{"compound": "Sr4Cr2Ru2O11", "space_group": "No. 107", "method": "DFT (r2SCAN)", "largest atomic moment [μB]": 2.13, "magnetisation [T]": 0.00, "lead of parallel spins over the best other order [meV per magnetic atom]": -266}